Computed values

spinel CoNi2O4 (space group Fd-3m, #227) / DFT-r2SCAN / unit-cell volume (Z = 8) 540.5 Å³
Al7Co (space group P2/m, #10) / PET-OMAD-S (machine-learned potential) / volume of the unit cell (8 atoms) 118.3 Å³
Nb (space group Im-3m) / DFT-PBE / volume of the conventional unit cell (2 atoms) 36.26 Å³
B3CoNb (space group Cmcm, #63) / DFT-PBEsol / cell volume 171.0 Å³ / number of atoms in the cell 20 / volume per atom 8.550 Å³